First-principles data

At the r²SCAN+rVV10 level, Pd2ZrSe3 [P21/m] shows a reflectance (450 nm) of 36 %, a reflectance (550 nm) of 31 %, a reflectance (633 nm) of 27 % and a reflectance (650 nm) of 27 %. At the r²SCAN level, RuRh4Pd [P4/mmm] shows a reflectance (450 nm) of 77 %, a reflectance (550 nm) of 79 %, a reflectance (633 nm) of 81 % and a reflectance (650 nm) of 82 %. At the r²SCAN level, Sc4AlC2Bi [P-6m2] shows a reflectance (450 nm) of 40 %, a reflectance (550 nm) of 48 %, a reflectance (633 nm) of 49 % and a reflectance (650 nm) of 50 %. At the r²SCAN level, VNiPt [Pmmn] shows a reflectance (450 nm) of 67 %, a reflectance (550 nm) of 61 %, a reflectance (633 nm) of 60 % and a reflectance (650 nm) of 60 %.